- CaNiO2 (P4/mmm), at 8 GPa: PBEsol+DMFT electronic specific heat coefficient 38.912 mJ/(mol K²)